Within r2SCAN, FeB-type titanium monosilicide is found to have an elongation of the equilibrium shape of 1.2, a flatness of the equilibrium shape of 1.01, a share of the equilibrium shape on its main form of face of 37 %, a mean surface energy of the equilibrium shape of 1.821 J/m², a formation energy of a 5 nm particle of -0.577 eV per atom and a sphericity of the equilibrium shape of 0.92.